{"compound": "Sb2Se3 (antimony(III) selenide)", "space_group": "P2_1/m, monoclinic", "method": "r2SCAN+rVV10", "C11 [GPa]": 26.9, "C12 [GPa]": 12.5, "C13 [GPa]": 23.6, "C22 [GPa]": 80.2, "C23 [GPa]": 24.5, "C33 [GPa]": 53.6}
{"compound": "IrO4Pb2", "space_group": "P4_2/mbc, tetragonal", "method": "r2SCAN meta-GGA", "formation enthalpy [eV per atom]": -1.08}